When KPuTiO5 in C2/c is calculated with DFT-HSE06, the computed band gap is 2.51 eV.
We ran r2SCAN+rVV10 shifted to the HSE06 gap on Rb2CuVSe4 in Fddd and found that its computed onset above band gap is 0.27 eV, its onset of direct absorption at 10 per μm is 2.39 eV, its direct absorption at 589 nm is 0.00 per μm and its efficiency of an ideal solar cell 0.5 μm thick by direct absorption is 15.5 %.
We ran DD-RSH-CAM on the H interstitial in monoclinic perovskite BiScO₃ and found that its transition level above valence band (+1/-1) is 3.94 eV and its transition level below conduction band (+1/-1) is 0.55 eV.
We ran r2SCAN+rVV10 on Rb6PbCl8 in R-3 and found that its energy above hull is 27 meV/atom, its cohesive energy is 3.34 eV/atom, its density is 3.33 g/cm³ and its formation energy with spin-orbit coupling is -2.085 eV/atom.